Simulation summary

NaRhGeO4 in Imma / DFT-r2SCAN / atomic volume 11.3 Å³ per atom
ordered Hg0.25Cd0.75S in Pmn2_1, mobile electrons / r²SCAN+SOC / S at carrier concentration 1e+18 cm⁻³ and T = 900 K -388 μV/K / S at carrier concentration 1e+19 cm⁻³ and T = 900 K -202 μV/K / S at carrier concentration 1e+20 cm⁻³ and T = 900 K -73 μV/K
Cs4BiSb3 in P-1 / DFT-r2SCAN / shear modulus 4 GPa / Young's modulus (Y) 12 GPa
Zn2GeSe4 in I-42m / DFT-r2SCAN / ab-plane hole mass 0.94 m_0 / mh* along c 0.84 m_0
HfPtAg in I4mm / DFT-PBEsol / ΔHf -0.68 eV atom⁻¹
Na2CuScF7 in Pnma / r²SCAN+U / magnetic moment per atom 0.00 μ_B/atom
Pd3In in Pmmn / DFT-PBEsol / Debye temperature ΘD from the average sound velocity 272.0 K
Ta6RhSe2 in I4/mmm / r²SCAN+rVV10 / magnetic moment per atom 0.00 μ_B/atom
V0.5Ti3.5O7 in P1, random-alloy phase / r²SCAN+U / ΔHf -3.17 eV atom⁻¹
Ta12RhAuSb2 in Pmm2, -0.8% biaxial strain in the (001) plane / SevenNet-l3i5 (machine-learned potential) / strain energy per atom 2.481 meV per atom / average in-plane normal stress (+ tensile, − compressive) -2.719 GPa
LaNiBi in F-43m / DFT-r2SCAN / average electron effective mass 0.63 m_0
RbSr2O6At in R-3 / HISS+SOC (remark: without LO-TO splitting) / maximum zone-center phonon frequency (no LO-TO splitting) 702 cm⁻¹
RbK2Pt8(10-12) in P6_3/mmc / DFT-r2SCAN / surface energy 1.00 J/m²
TiN(110) (rock salt type) covered by W(110) / r²SCAN+rVV10 / interfacial cleavage energy 3.93 J/m² / Wad (capped at 2γ_metal) 3.93 J/m² / angle of contact 90 degrees / interfacial distance 1.79 Å
Mn2Fe5SiB2 in P4/mbm / DFT-r2SCAN / magnetic moment per atom 0.34 μ_B/atom
InTi2S4 in Fd-3m, double counting: fixed, bands: r2scan, kelvin: 600 / r²SCAN+DMFT at 600 K with a fixed double counting / DMFT magnetic-ion character of the band-edge states (lesser of the two edge values, 0 if there is no gap or a broad band defines it) 0.00 %
Pt4Rh6LiAu in I4/mmm / TM / DOS within ~0.4 eV of EF 1.359 states/eV per atom
Cu2ZnSnSe3S in P1, Li on Zn's site, in the growth that favours it most / r²SCAN with HSE06 band edges / energy of defect formation with the Fermi level at the gap centre 0.19 eV
Al42.86N14.29O42.86 glass, H-on-O substitution (HO) / DFT-HSE06 (remark: this method failed its lab check in oxides; a learned potential made the glass) / standard deviation over sites of the +1/0 transition level above the valence band edge 0.30 eV / standard deviation over sites of the 0/-1 transition level above the valence band edge 0.73 eV / standard deviation over sites of the +1/-1 transition level above the valence band edge 0.48 eV
SrSn0.5Hf0.5O3/Ag0.5K0.5NbO3 heterojunction, pseudomorphic on Ag0.5K0.5NbO3(001) / a dielectric-dependent hybrid+SOC / valence band offset Ev(SrHf0.5Sn0.5O3) − Ev(K0.5Ag0.5NbO3) -1.008 eV / calculated band gap of SrSn0.5Hf0.5O3 7.012 eV / calculated band gap of Ag0.5K0.5NbO3 2.731 eV
ErCr6Ge6 in Amm2 / DFT-r2SCAN (remark: 4f moments left out) / volume dependence of the magnetic moment, ∂ln m/∂ln V 1.67 / K 81.9 GPa
P2TeS8 in C2/m / r²SCAN+D3(BJ) / atomic volume 26.2 Å³ per atom
Ir5Pt(110) in P4/mmm, film 3.8 angstroms in thickness / DFT-PBEsol (remark: doubtful) / DOS within ~0.2 eV of EF 1.760 states/eV per atom
zinc-blende ZnTe(100)/sodalite-type Ca4Al6O13(100) heterojunction / r²SCAN+rVV10 with HSE06 band edges / valence band offset Ev(ZnTe) − Ev(Ca4Al6O13) 2.42 eV / conduction band offset Ec(ZnTe) − Ec(Ca4Al6O13) -1.15 eV